DFT results

euclase (BeAlSiO4(OH)); r2SCAN; square root of the per-axis mean-square displacement (MSD) of Be at 298 K: 0.070 Å; square root of the per-axis mean-square displacement (MSD) of Al at 298 K: 0.059 Å; square root of the per-axis mean-square displacement (MSD) of H at 298 K: 0.157 Å; square root of the per-axis mean-square displacement (MSD) of Si at 298 K: 0.052 Å; square root of the per-axis mean-square displacement (MSD) of O at 298 K: 0.068 Å
hexagonal LaZn3N3 (P63/mmc); r2SCAN; square root of the per-axis mean-square displacement (MSD) of La at 298 K: 0.071 Å; square root of the per-axis mean-square displacement (MSD) of Zn at 298 K: 0.092 Å; square root of the per-axis mean-square displacement (MSD) of N at 298 K: 0.075 Å
alpha-quartz SiO2 (P3221); r2SCAN; square root of the per-axis mean-square displacement (MSD) of Si at 298 K: 0.075 Å; square root of the per-axis mean-square displacement (MSD) of O at 298 K: 0.105 Å
Na6MnSe4 (P63mc); r²SCAN+rVV10; square root of the per-axis mean-square displacement (MSD) of Na at 298 K: 0.163 Å; square root of the per-axis mean-square displacement (MSD) of Mn at 298 K: 0.120 Å; square root of the per-axis mean-square displacement (MSD) of Se at 298 K: 0.132 Å
monoclinic K2BeO2 (P21/c); r2SCAN; square root of the per-axis mean-square displacement (MSD) of K at 298 K: 0.141 Å; square root of the per-axis mean-square displacement (MSD) of Be at 298 K: 0.117 Å; square root of the per-axis mean-square displacement (MSD) of O at 298 K: 0.143 Å
Mg6Cu16Si7 (Fm-3m); r2SCAN; square root of the per-axis mean-square displacement (MSD) of Mg at 298 K: 0.098 Å; square root of the per-axis mean-square displacement (MSD) of Cu at 298 K: 0.086 Å; square root of the per-axis mean-square displacement (MSD) of Si at 298 K: 0.078 Å
DyPdPb (P-62m); r2SCAN; square root of the per-axis mean-square displacement (MSD) of Dy at 298 K: 0.092 Å; square root of the per-axis mean-square displacement (MSD) of Pd at 298 K: 0.107 Å; square root of the per-axis mean-square displacement (MSD) of Pb at 298 K: 0.088 Å
hexagonal Ho2OSeF2 (P63/m); r2SCAN; square root of the per-axis mean-square displacement (MSD) of Ho at 298 K: 0.067 Å; square root of the per-axis mean-square displacement (MSD) of O at 298 K: 0.073 Å; square root of the per-axis mean-square displacement (MSD) of Se at 298 K: 0.076 Å; square root of the per-axis mean-square displacement (MSD) of F at 298 K: 0.087 Å
monoclinic SrCa5S6 (C2/m); r2SCAN; square root of the per-axis mean-square displacement (MSD) of Sr at 298 K: 0.086 Å; square root of the per-axis mean-square displacement (MSD) of Ca at 298 K: 0.091 Å; square root of the per-axis mean-square displacement (MSD) of S at 298 K: 0.088 Å
Sr3Fe2O7 (I4/mmm); r²SCAN+U; square root of the per-axis mean-square displacement (MSD) of Sr at 298 K: 0.074 Å; square root of the per-axis mean-square displacement (MSD) of Fe at 298 K: 0.056 Å; square root of the per-axis mean-square displacement (MSD) of O at 298 K: 0.085 Å
monoclinic cobalt pyrophosphate (Co2P2O7) (P21/c); r²SCAN+U; square root of the per-axis mean-square displacement (MSD) of Co at 298 K: 0.085 Å; square root of the per-axis mean-square displacement (MSD) of P at 298 K: 0.068 Å; square root of the per-axis mean-square displacement (MSD) of O at 298 K: 0.099 Å
CdP2O6 (C2/c); r2SCAN; square root of the per-axis mean-square displacement (MSD) of Cd at 298 K: 0.097 Å; square root of the per-axis mean-square displacement (MSD) of P at 298 K: 0.093 Å; square root of the per-axis mean-square displacement (MSD) of O at 298 K: 0.125 Å
Ca2SiS4 (Pnma); r2SCAN; square root of the per-axis mean-square displacement (MSD) of Ca at 298 K: 0.114 Å; square root of the per-axis mean-square displacement (MSD) of Si at 298 K: 0.094 Å; square root of the per-axis mean-square displacement (MSD) of S at 298 K: 0.109 Å
orthorhombic Mg4Te3S (Pmn21); r²SCAN+rVV10; square root of the per-axis mean-square displacement (MSD) of Mg at 298 K: 0.135 Å; square root of the per-axis mean-square displacement (MSD) of Te at 298 K: 0.126 Å; square root of the per-axis mean-square displacement (MSD) of S at 298 K: 0.118 Å
D023-ZrGa3; r2SCAN; square root of the per-axis mean-square displacement (MSD) of Zr at 298 K: 0.063 Å; square root of the per-axis mean-square displacement (MSD) of Ga at 298 K: 0.090 Å
hexagonal Na6CoSe4 (P63mc); r2SCAN; square root of the per-axis mean-square displacement (MSD) of Na at 298 K: 0.158 Å; square root of the per-axis mean-square displacement (MSD) of Co at 298 K: 0.115 Å; square root of the per-axis mean-square displacement (MSD) of Se at 298 K: 0.126 Å